Compound	Space group	Functional	Lowest optical phonon at the zone centre (negative if imaginary) [cm⁻¹]
SrCaF2	R-3m, rhombohedral	r²SCAN	118.8